Simulation summary

We ran r²SCAN+rVV10 on Cs3Bi2 [C2/c] and found that its S<sub>vib</sub>(50 K) is 103.0 J/(mol K), its S<sub>vib</sub>(100 K) is 180.5 J/(mol K), its S<sub>vib</sub>(200 K) is 264.5 J/(mol K), its S<sub>vib</sub>(298 K) is 314.0 J/(mol K), its S<sub>vib</sub>(600 K) is 401.0 J/(mol K) and its S<sub>vib</sub>(1000 K) is 464.5 J/(mol K).